Calculated properties

Within r2SCAN+rVV10, Ag₂SbTeSe₂ (Cmc2₁, no. 36) is found to have an Ag 4d electron count per atom (filled states) of 9.8, a mean energy of the filled silver 4d states measured from the Fermi level of -3.77 eV, a Sb 5s electron count per atom (filled states) of 1.8, a mean energy of the filled antimony 5s states measured from the Fermi level of -9.40 eV, a Sb 5p electron count per atom (filled states) of 2.7 and a Te 5s electron count per atom (filled states) of 1.9.